Simulation summary

Hf₃STe₅ (P3m1, no. 156) by rVV10 -> cell volume V 269.0 Å³, number of atoms in the cell 9